Calculations on Rb2Li2GeS4 in C2/c with r2SCAN+rVV10 yield an electron band mass of 0.68 m_0.
With r2SCAN, we obtain for NaPdPS4 in I4/mcm an electron band mass of 0.56 m_0.
Calculations on Ti3Si4C7 in R3m with r2SCAN (remark: doubtful) yield an electron band mass of 0.80 m_0.
Calculations on Ca3Er2UN6 in C2/m with r2SCAN yield an electron band mass of 4.20 m_0.
Calculations on KSePS in Cc with HSE06 yield an electron band mass of 1.12 m_0.
Calculations on C6H12N6O10Zn in P-1 with r2SCAN+rVV10 yield an electron band mass of 19.00 m_0.
Calculations on CaScPO in Pmma with r2SCAN (remark: doubtful: the gap is so narrow that the bands may be inverted) yield an electron band mass of 0.16 m_0.
Calculations on Cu2CdI4 in P-42m with r2SCAN+rVV10 yield an electron band mass of 0.26 m_0.
Calculations on SrZrF6 in Fm-3m with r2SCAN (remark: doubtful) yield an electron band mass of 3.52 m_0.
With r2SCAN+rVV10, we obtain for C7H7N13O7 in P-1 an electron band mass of 19.00 m_0.
With PBEsol, we obtain for Cs2CoSeSF in Cm (+2% uniaxial strain along [11-20]) (remark: doubtful) an electron band mass of 0.80 m_0.
With rVV10, we obtain for C8H8OSe2 in P-1 (P = 0.5 GPa) (remark: doubtful: the cell isn't fully relaxed) an electron band mass of 3.49 m_0.